Calculated properties

Q: What does r2SCAN give for tetragonal ZnGeN2 (I-42d)?
A: The elastic constant C11 is 271 GPa, the elastic constant C12 is 140 GPa, the elastic constant C13 is 151 GPa, the elastic constant C33 is 265 GPa, the elastic constant C44 is 150 GPa and the elastic constant C66 is 141 GPa.